First-principles data

Task: estimate the r2SCAN+U result for Ca2NiPtO6 (P2_1/c, monoclinic) (300 K) (remark: metallic, and in good metals electrons carry most of the heat; the lattice part leaves out scattering by electrons, so may be too high).
Answer: lattice thermal conductivity κ_L 4.0 W/m·K, κ_L (isotopically pure) 4.0 W/m·K, lattice thermal conductivity of a polycrystal with 100 nm grains 3.0 W/m·K, lattice contribution to the thermal diffusivity 1.3 mm²/s, volumetric heat capacity at constant volume 2.94 MJ/(m³ K) and heat-capacity-weighted phonon–phonon linewidth in per cent of frequency 2.6

Task: estimate the MACE-MPA-0 (machine-learned potential) result for HfMo2C2 (R-3m).
Answer: compression modulus 260 GPa

Q: What does r2SCAN+rVV10 give for PdInTe4 (C2/m, monoclinic)?
A: The hyperbolic bandwidth is 0.00 eV and the ⟨ε_2^inter⟩ (800–2500 nm) is 47.

Q: What does DFT (r2SCAN) give for Mg14ZnBi (P-6m2)?
A: The formation energy from the elements is -0.01 eV/atom.

Q: What does r2SCAN shifted to the HSE06 gap give for Li6Ti2O7 (P-1, triclinic)?
A: The 589 nm refractive index along an indicatrix axis inclined at 45° to b is 1.96, the refractive index at 589 nm at 43° to the c axis is 1.98 and the refractive index at 589 nm in a direction 22° from the a axis is 2.02.

Task: estimate the DFT (r2SCAN) result for the (111) surface of YCo4Si2 (P4_2/mnm, tetragonal).
Answer: γ_surf 1.97 J/m^2

Task: estimate the DFT (r2SCAN) result for InSb2Se4Cl (C2/m, monoclinic).
Answer: crystallographic density D_x 5.22 g/cc, decomposition energy (negative if stable) 3 meV atom⁻¹ and cohesive energy (E_coh) 2.92 eV/atom

Q: What does DFT (PBEsol) give for the (031) surface of Zr3NbN2 (Amm2, orthorhombic)?
A: The γ_surf is 2.29 J/m^2.

Task: estimate the r2SCAN+rVV10 shifted to the HSE06 gap result for Na3InCl6 (P-31c).
Answer: ordinary refractive index at 589 nm 1.68 and refractive index along the c axis at 589 nm 1.69

Task: estimate the DFT (r2SCAN) result for Ba2SrSc2O6 (I4/mmm, tetragonal).
Answer: formation energy from the elements -3.36 eV/atom

Task: estimate the r2SCAN+rVV10 shifted to the HSE06 gap result for CsNa2Sb (Pmmn, orthorhombic).
Answer: n_∞ 2.60, ε_inf 6.74, refractive index n (λ = 589 nm) 3.22, long-wavelength birefringence 0.126, birefringence (λ = 589 nm) 0.395 and direct absorption onset at α = 1 μm⁻¹ 1.27 eV

Q: What does DFT (PBEsol) give for MgLa3Y2 (P4/mmm, tetragonal) (-0.75% axial strain in the [110] direction)?
A: The softest optical mode frequency at q = 0 (negative if unstable) is 50.00 cm-1.